First-principles data

| crystal | space group | method | result |
|---|---|---|---|
| Ta2Si | I4/mmm | PET-OMat-S (machine-learned potential) | cell volume 99.81 Å³; number of atoms in the cell 6; volume per atom 16.63 Å³ |
| Zr12As13 | R-3m | r2SCAN | cell volume (hexagonal axes, 150 atoms) 3075 Å³ |
| AuAg3Mg4 | Im-3m | PBE | cell volume (16 atoms) 293.6 Å³ |
| Hf2TiGe2 | P4/mbm | r2SCAN | cell volume 179.7 Å³; number of atoms in the cell 10 |
| SrB4O7 | Pmn2_1 | r2SCAN | cell volume 201.1 Å³; number of atoms in the cell 24 |
| beta-Li3PO4 | - | PET-OMat-S (machine-learned potential) | cell volume 158.7 Å³; number of atoms in the cell 16; volume per atom 9.916 Å³ |
| NaAlNBr | R3m | PET-MAD-S 1.6 (machine-learned potential) | cell volume (hexagonal axes) 281.2 Å³; number of atoms in the cell 12; volume per atom 23.43 Å³ |
| AgBS2 | I-42d | LAK | cell volume 269.2 Å³; number of atoms in the cell 16 |
| YMg6Sr | P4/mmm | PBEsol | cell volume 215.4 Å³; number of formula units Z 1; volume per atom 26.93 Å³ |
| NbRb3Se3Te | Cc | r2SCAN | cell volume 1225 Å³; number of formula units Z 4; volume per atom 38.28 Å³ |
| Hf5Si4 | Pnma | r2SCAN | cell volume 636.1 Å³; number of formula units Z 4 |
| AlBN2 | R3m | r2SCAN | cell volume (hexagonal axes) 98.38 Å³; number of atoms in the cell 12; volume per atom 8.199 Å³ |
| GaAlIn2N3As | Cm | r2SCAN | cell volume 252.3 Å³; number of formula units Z 2 |
| Bi2Zr | Pnma | r²SCAN+rVV10 | cell volume (Z = 4) 319.3 Å³ |
| FeNi2F7 | P-1 | r²SCAN+U | cell volume (80 atoms) 916.0 Å³; volume per atom 11.45 Å³ |
| Al2W3Ta3 | R32 | EAM (force field) | cell volume (hexagonal axes) 421.3 Å³; number of atoms in the cell 24 |
| MnCs2F2Cl4 | I4/mmm | PBEsol | cell volume 478.0 Å³; number of formula units Z 2 |
| GaInO3 | C2/m | PBEsol | cell volume 231.0 Å³; number of formula units Z 4 |
| W2CeCN2 | C2/m | PBE | cell volume 287.8 Å³; number of atoms in the cell 24 |
| LaMnSbO6 | P312 | r²SCAN+rVV10 | cell volume 117.7 Å³; number of atoms in the cell 9 |
| TiSi3C3Sn | P3m1 | rVV10 | cell volume 109.3 Å³; number of formula units Z 1 |
| Fe2YO5 | Pbam | r²SCAN+U | cell volume (Z = 4) 360.3 Å³; volume per atom 11.26 Å³ |
| InCu2Ni2Sb | P-6m2 | PET-OMat-S (machine-learned potential) | cell volume (6 atoms) 88.76 Å³ |
| Zn2Ag2F7 | P-1 | r2SCAN | cell volume (Z = 1) 156.2 Å³ |